Computed values

Within VASP (PBEsol with hybrid band edges), GaAs with Be impurities at 10^19.1 cm⁻³, grown at 500 °C under conditions corresponding to 0.6 on a scale from anion-poor (0) to anion-rich (1) is found to have a log10 of the holes per cm³ of 19.10, an acceptor level of 0.0202 eV and a supersaturation of -0.113 eV.